Calculated properties

| formula | space group | theory | remark | result |
|---|---|---|---|---|
| germania (GeO2) | Pna2_1 | hybrid DFT (HSE06) | - | cell volume V 194.1 Å³; number of formula units Z 4 |
| Al1 In2 N4 Sc1 | Cm | PET-OMat-S (machine-learned potential) | - | cell volume V 227.8 Å³; number of formula units Z 2; volume per atom 14.23 Å³ |
| In2 Se1 Te1 | P6_3mc | r²SCAN+D3(BJ) | - | unit cell volume 262.6 Å³; number of formula units Z 2 |
| ScGaO3 | Pmn21 | DFT-PBEsol | - | unit cell volume 220.1 Å³; number of atoms in the cell 20 |
| Ge2 Ir3 Pt1 Si2 | Amm2 | MACE-MPA-0 (machine-learned potential) | - | volume of the unit cell 232.4 Å³; number of atoms in the cell 16 |
| Ag3 Li1 Lu4 Te8 | P-3m1 | DFT-PBEsol | - | unit-cell volume (16 atoms) 423.2 Å³ |
| Ta4GaSi | I422 | WC | - | unit cell volume 196.1 Å³; number of formula units Z 2 |
| cadmium hafnate (CdHfO3) | R3c | SevenNet-l3i5 (machine-learned potential) | - | unit cell volume (hexagonal axes) 392.2 Å³; number of formula units Z 6 |
| Al1 Mn5 Si2 | I4/mmm | hybrid DFT (HSE06) | doubtful: it relaxed to a cell whose proportions differ from the given one's by over 8% | cell volume V (16 atoms) 244.6 Å³; volume per atom 15.29 Å³ |
| Mg2 Pt1 Si1 | P6_3/mmc | DFT (r2SCAN) | - | unit cell volume (8 atoms) 134.8 Å³ |
| Ag2 C1 S3 | P2_1/m | HSEsol | - | unit cell volume 245.9 Å³; number of atoms in the cell 12; volume per atom 20.49 Å³ |
| Ba1 H6 V1 | R-3 | DFT-PBEsol | - | cell volume V (hexagonal axes) 262.4 Å³; number of formula units Z 3; volume per atom 10.93 Å³ |
| TaNi2Te3 | P21/m | DFT-PBEsol | - | cell volume 266.4 Å³; number of atoms in the cell 12; volume per atom 22.20 Å³ |
| B1 La3 N4 | R-3c | r²SCANh | - | unit cell volume (hexagonal axes, 48 atoms) 724.3 Å³ |
| O5 S2 Sm2 Ti2 | I4/mmm | PBE+D3 | - | unit cell volume (22 atoms) 334.4 Å³ |
| Ge1 La2 Si1 Zn6 | Amm2 | WC | - | unit cell volume 367.5 Å³; number of formula units Z 2; volume per atom 18.38 Å³ |
| Al1 Au1 Ca1 O4 | P2_12_12_1 | DFT (r2SCAN) | - | unit cell volume 363.2 Å³; number of formula units Z 4 |
| Ag1 In7 | P-6m2 | HSE03 | - | unit cell volume (Z = 1) 205.6 Å³; volume per atom 25.69 Å³ |
| rutile NiF2 | P42/mnm | PET-OMat-S (machine-learned potential) | - | cell volume (Z = 2) 69.03 Å³; volume per atom 11.51 Å³ |
| Cr1 O5 Y2 | Pnma | DFT (r2SCAN) | - | unit cell volume (Z = 4) 418.9 Å³ |
| Li1 Mg1 Pb1 Pd1 | F-43m | DFT (r2SCAN) | - | cell volume (Z = 4) 287.2 Å³; volume per atom 17.95 Å³ |
| B1 Fe1 Mn1 O4 | Pnma | r²SCAN+U | - | cell volume V 285.0 Å³; number of atoms in the cell 28 |
| Pd3 W1 | Pmmn | SevenNet-0 (machine-learned potential) | - | conventional cell volume 122.0 Å³; number of atoms in the cell 8; volume per atom 15.25 Å³ |
| Be2 Li3 Na1 S1 Te3 | Cm | DFT (r2SCAN) | - | volume of the conventional unit cell 429.0 Å³; number of formula units Z 2 |
| Ag3 Cu4 Pt1 | Pmm2 | SevenNet-0 (machine-learned potential) | - | unit cell volume 117.3 Å³; number of atoms in the cell 8 |
| HfTiInC | P63mc | DFT (r2SCAN) | - | volume of the unit cell (8 atoms) 130.6 Å³ |
| Ge1 Si1 | P-3m1 | GFN1-xTB (tight binding) | - | unit-cell volume 92.25 Å³; number of formula units Z 2 |
| C1 P2 Sr1 | R-3m | PET-OMat-S (machine-learned potential) | - | unit-cell volume (hexagonal axes, Z = 3) 375.6 Å³ |
| Cl6 Hg1 Si1 | R-3 | PET-MAD-S 1.6 (machine-learned potential) | - | cell volume V (hexagonal axes) 542.5 Å³; number of formula units Z 3 |
| Ag2 La2 Sn1 Zn1 | Pc | DFT-PBEsol | - | cell volume V 287.8 Å³; number of atoms in the cell 12 |
| barium hexafluoroantimonate (BaSb2F12) | P-1 | r²SCAN+rVV10 | - | cell volume (Z = 1) 207.9 Å³ |
| BeAg2SnTe4 | I-42m | hybrid DFT (HSE06) | - | cell volume (Z = 2) 484.8 Å³ |